When SnRuTe (space group No. 14) is calculated with HSE06, the theoretical VBM–CBM gap is 0.62 eV.
When BaTiP$_{2}$ (space group No. 62) is calculated with r²SCAN, the volume per atom is 24.1 Å³ per atom.